First-principles data

r2SCAN gives Mg2Cd2HgS5 (Imm2) a conventional cell volume of 487.2 Å³, a number of atoms in the cell of 20 and a volume per atom of 24.36 Å³. HSE06 gives orthorhombic CaRu$_{2}$P$_{2}$ (No. 69) a conventional cell volume of 317.3 Å³ and a number of formula units Z of 4. rMS-RPBEl gives Ca2Au (Cmce) a conventional cell volume of 433.8 Å³ and a number of atoms in the cell of 12. r2SCAN predicts that tetragonal Cs$_{3}$Rb(O$_{2}$)$_{4}$ (No. 121) has a conventional cell volume of 583.4 Å³ and a number of formula units Z of 2. r2SCAN predicts that Li4Tm3YS8 (R-3m) has a conventional cell volume (hexagonal axes, Z = 3) of 953.8 Å³. r2SCAN gives orthorhombic ZrMoSi (No. 62) a conventional cell volume of 202.3 Å³ and a number of formula units Z of 4. r2SCAN+rVV10 gives orthorhombic KFeI$_{4}$ (No. 23) a conventional cell volume (Z = 2) of 513.6 Å³. PET-OMat-S (machine-learned potential) predicts that orthorhombic MgPb$_{2}$SnSe$_{4}$ (No. 65) has a conventional cell volume (Z = 2) of 440.2 Å³ and a volume per atom of 27.52 Å³. r2SCAN predicts that cubic Rb$_{6}$O(PO$_{4}$)Cl (No. 216) has a conventional cell volume (Z = 4) of 1315 Å³. PBEsol gives orthorhombic IrRh$_{2}$Fe$_{3}$Cu$_{2}$ (No. 69) a conventional cell volume of 398.2 Å³ and a number of atoms in the cell of 32. r2SCAN+rVV10 predicts that trigonal InSiS (No. 164) has a conventional cell volume (18 atoms) of 436.1 Å³. LDA gives rhombohedral TeSe$_{2}$ (No. 166) a conventional cell volume (hexagonal axes) of 233.1 Å³, a number of atoms in the cell of 9 and a volume per atom of 25.90 Å³.